When ZnCrO5P (No. 15) is calculated with r2SCAN+U, the largest spin moment within a sphere is 2.35 μB and the best other order less best altermagnet is -1.3 meV per magnetic atom.